Simulation summary

We ran r2SCAN+rVV10 on Rb2CeSnSe4 [P2/m] and found that its Rb 4p orbital occupancy per atom is 6.0, its centroid of the occupied Rb 4p PDOS (E_VBM = 0) is -11.26 eV, its Ce 5d orbital occupancy per atom is 2.1, its Ce 4f orbital occupancy per atom is 1.0, its centroid of the occupied Ce 4f PDOS (E_VBM = 0) is -1.16 eV and its Sn 5s orbital occupancy per atom is 1.9.

When CrB₆H₁₆ [P1̄, #2] is calculated with r2SCAN+rVV10, the Cr 3d orbital occupancy per atom is 4.7, the centroid of the occupied Cr 3d PDOS (E_VBM = 0) is -1.97 eV, the B 2p orbital occupancy per atom is 2.5, the centroid of the occupied B 2p PDOS (E_VBM = 0) is -4.57 eV, the H 1s orbital occupancy per atom is 0.8 and the centroid of the occupied H 1s PDOS (E_VBM = 0) is -4.87 eV.

When C10H8N2O3S [P-1] is calculated with r2SCAN+rVV10, the N 2p orbital occupancy per atom is 3.6, the centroid of the occupied N 2p PDOS (E_VBM = 0) is -5.04 eV, the S 3p orbital occupancy per atom is 1.5 and the centroid of the occupied S 3p PDOS (E_VBM = 0) is -6.25 eV.

When C₁₈H₁₄I₂N₂O₂ [P1̄, #2] is calculated with r2SCAN+rVV10, the C 2p orbital occupancy per atom is 2.7, the centroid of the occupied C 2p PDOS (E_VBM = 0) is -5.44 eV, the H 1s orbital occupancy per atom is 0.7, the centroid of the occupied H 1s PDOS (E_VBM = 0) is -6.65 eV, the O 2p orbital occupancy per atom is 4.6 and the centroid of the occupied O 2p PDOS (E_VBM = 0) is -4.93 eV.

When U₄C₂N [R3̄m, #166] is calculated with r2SCAN, the U 6d orbital occupancy per atom is 2.3, the barycentre of the filled part of the U 6d band referenced to the Fermi energy is -2.89 eV, the U 5f orbital occupancy per atom is 2.9, the barycentre of the filled part of the U 5f band referenced to the Fermi energy is -1.00 eV, the C 2p orbital occupancy per atom is 2.9 and the barycentre of the filled part of the C 2p band referenced to the Fermi energy is -2.36 eV.

We ran r2SCAN+rVV10 on C9H16N2O3 [P-1] and found that its N 2p orbital occupancy per atom is 3.0 and its centroid of the occupied N 2p PDOS (E_VBM = 0) is -6.13 eV.

When intermetallic YPtZn [Pnma, #62] is calculated with r2SCAN, the Y 4d orbital occupancy per atom is 2.2, the barycentre of the filled part of the Y 4d band referenced to the Fermi energy is -2.80 eV, the Pt 5d orbital occupancy per atom is 9.1, the barycentre of the filled part of the Pt 5d band referenced to the Fermi energy is -3.58 eV, the Zn 3d orbital occupancy per atom is 10 and the barycentre of the filled part of the Zn 3d band referenced to the Fermi energy is -7.34 eV.

When V2Ru3Ga [P4/mmm] is calculated with r2SCAN, the Ga 4p orbital occupancy per atom is 2.2 and the barycentre of the filled part of the Ga 4p band referenced to the Fermi energy is -4.39 eV.

We ran r2SCAN on intermetallic HfZrNi₆ [P6₃/mmc, #194] and found that its Hf 5d orbital occupancy per atom is 3.2, its barycentre of the filled part of the Hf 5d band referenced to the Fermi energy is -3.24 eV, its Zr 4d orbital occupancy per atom is 3.2, its barycentre of the filled part of the Zr 4d band referenced to the Fermi energy is -3.49 eV, its Ni 3d orbital occupancy per atom is 8.9 and its barycentre of the filled part of the Ni 3d band referenced to the Fermi energy is -2.31 eV.

When the copper cobalt palladium selenide CuCo₃Pd₂Se₈ [R3m, #160] is calculated with r2SCAN, the Se 4p orbital occupancy per atom is 4.4 and the barycentre of the filled part of the Se 4p band referenced to the Fermi energy is -3.83 eV.

When ScIrGe [P4/nmm] is calculated with r2SCAN, the Sc 3d orbital occupancy per atom is 1.8, the barycentre of the filled part of the Sc 3d band referenced to the Fermi energy is -2.21 eV, the Ir 5d orbital occupancy per atom is 8.0, the barycentre of the filled part of the Ir 5d band referenced to the Fermi energy is -3.35 eV, the Ge 4s orbital occupancy per atom is 1.4 and the barycentre of the filled part of the Ge 4s band referenced to the Fermi energy is -9.39 eV.

We ran r2SCAN+rVV10 on CsKAs₂P [Fmmm, #69] and found that its Cs 5p orbital occupancy per atom is 6.0, its centroid of the occupied Cs 5p PDOS (E_VBM = 0) is -9.71 eV, its K 3p orbital occupancy per atom is 6.0, its centroid of the occupied K 3p PDOS (E_VBM = 0) is -14.71 eV, its As 4s orbital occupancy per atom is 1.7 and its centroid of the occupied As 4s PDOS (E_VBM = 0) is -10.91 eV.

We ran r2SCAN on the sodium silver fluoride Na₃AgF₆ [P2₁/c, #14] and found that its Ag 4d orbital occupancy per atom is 8.9, its centroid of the occupied Ag 4d PDOS (E_VBM = 0) is -3.53 eV, its F 2p orbital occupancy per atom is 5.7 and its centroid of the occupied F 2p PDOS (E_VBM = 0) is -2.23 eV.

When Hg₂MoO₃(SeO₃) [Pbcm, #57] is calculated with r2SCAN, the Hg 5d orbital occupancy per atom is 9.9, the centroid of the occupied Hg 5d PDOS (E_VBM = 0) is -4.94 eV, the Mo 4d orbital occupancy per atom is 3.4, the centroid of the occupied Mo 4d PDOS (E_VBM = 0) is -4.49 eV, the Se 4p orbital occupancy per atom is 2.1 and the centroid of the occupied Se 4p PDOS (E_VBM = 0) is -5.08 eV.

We ran r2SCAN on the lanthanum zinc silicide La₂Zn₅Si₃ [P4̄m2, #115] and found that its La 5d orbital occupancy per atom is 2.7, its barycentre of the filled part of the La 5d band referenced to the Fermi energy is -2.48 eV, its La 4f orbital occupancy per atom is 0.2, its barycentre of the filled part of the La 4f band referenced to the Fermi energy is -1.71 eV, its Zn 3d orbital occupancy per atom is 9.9 and its barycentre of the filled part of the Zn 3d band referenced to the Fermi energy is -7.52 eV.

When the niobium iron germanide NbFeGe [Pnma, #62] is calculated with r2SCAN, the Ge 4p orbital occupancy per atom is 3.1 and the barycentre of the filled part of the Ge 4p band referenced to the Fermi energy is -4.02 eV.